First-principles data

When the (010) surface of orthorhombic-I HfO2 (Pbca) (ending in O over Hf, O and O) is calculated with DFT-r2SCAN, the surface formation energy is 2.07 J m⁻².
We ran DFT-r2SCAN on the (100) Ga16 Pd7 Sc6 surface (Fm-3m, No. 225) and found that its surface formation energy is 1.19 J m⁻².
We ran DFT-HSE06 on the (11-20) Bi2 Li4 Sr1 surface (R-3m, No. 166) (film 7.2 angstroms in thickness) and found that its surface formation energy is 0.65 J m⁻².
When the (301) As3 Ga1 Sn1 Zn1 surface (C222_1, No. 20) is calculated with DFT-r2SCAN, the surface formation energy is 0.72 J m⁻².
When the (02-21) Cu1 O3 Ta1 surface (R-3c, No. 167) is calculated with DFT-r2SCAN, the surface formation energy is 0.88 J m⁻².
When the (10-13) ordered InTe0.5Se0.5 surface (P-6m2, No. 187) is calculated with DFT-r2SCAN, the surface formation energy is 0.40 J m⁻².
We ran DFT-r2SCAN on the (411) Ni3 Sb4 Zr3 surface (I-43d, No. 220) (non-spin-polarized) (remark: may be polar) and found that its surface formation energy is 1.41 J m⁻².
When the (401) Ba5 I2 Tl2 surface (Cmce, No. 64) is calculated with r2SCAN+rVV10, the surface formation energy is 0.42 J m⁻².
When the (110) Cu3 La2 Pd4 surface (Cmce, No. 64) is calculated with DFT-r2SCAN, the surface formation energy is 1.26 J m⁻².
We ran DFT-r2SCAN on the (111) surface of CeFe2H6 (Cmmm) and found that its surface formation energy is 0.81 J m⁻².
We ran DFT-r2SCAN on the (11-23) As1 Cr1 surface (P6_3/mmc, No. 194) and found that its surface formation energy is 1.38 J m⁻².
When the (110) Al1 Ga2 O6 V1 surface (C2/c, No. 15) (top layer O, then V) is calculated with r2SCAN+U, the surface formation energy is 1.32 J m⁻².
When the (210) surface of MgW2O6 (Pmn21) is calculated with r2SCAN+U+rVV10, the surface formation energy is 1.06 J m⁻².
When the (001) Au1 Cd1 Rb1 S2 surface (Pcca, No. 54) (film 10.4 angstroms in thickness) is calculated with PET-MAD-S 1.6 (machine-learned potential), the surface formation energy is 0.57 J m⁻².
We ran DFT-r2SCAN on the (10-11) surface of Sc5As3Te2 (R-3m) and found that its surface formation energy is 1.00 J m⁻².
When the (21-31) Cu9 La2 Mn3 Sb7 surface (P-6, No. 174) is calculated with DFT-r2SCAN, the surface formation energy is 0.72 J m⁻².
When the (10-11) Co2 Sn4 Zn1 surface (R-3m, No. 166) (film 10.8 angstroms in thickness) is calculated with r2SCAN+rVV10, the surface formation energy is 1.17 J m⁻².
When the (100) Ag3 Sn1 surface (Imm2, No. 44) (film 6.3 angstroms in thickness) is calculated with DFT-r2SCAN, the surface formation energy is 0.65 J m⁻².
When the (11-20) ordered Ga0.75Al0.25N surface (P6_3mc, No. 186) is calculated with DFT-r2SCAN, the surface formation energy is 2.04 J m⁻².
When the (103) Ba5 Ge3 surface (I4/mcm, No. 140) is calculated with DFT-r2SCAN, the surface formation energy is 0.53 J m⁻².
We ran SG4 on the (110) surface of Ta5W4Pt (P4/mmm) (9.1 Å film) (remark: doubtful: it includes the strain energy of another functional's geometry) and found that its surface formation energy is 2.99 J m⁻².
We ran DFT-r2SCAN on the (11-22) Al5 Fe1 Zr3 surface (P-3m1, No. 164) and found that its surface formation energy is 1.94 J m⁻².
We ran DFT-r2SCAN on the (10-13) surface of wurtzite AlSb (P63mc) and found that its surface formation energy is 0.69 J m⁻².
We ran DFT-r2SCAN on the (100) B1 Nb1 W2 surface (P4_2/n, No. 86) and found that its surface formation energy is 3.34 J m⁻².